DFT results

YSc2O4 (space group Cmcm) was studied in r2SCAN, where its resistivity at 300 K of a square wire 8 nm wide in r2SCAN equals 35.2 μΩ cm.
cubic Laves phase lanthanum dialuminide (space group Fd-3m) was studied in r2SCAN, where its resistivity at 300 K of a square wire 8 nm wide in r2SCAN equals 72.6 μΩ cm.